Calculated properties

With r2SCAN meta-GGA, we obtain for V₃C₂As in #194 a minimum V–C interatomic distance of 2.02 angstrom and a minimum V–As interatomic distance of 2.55 angstrom.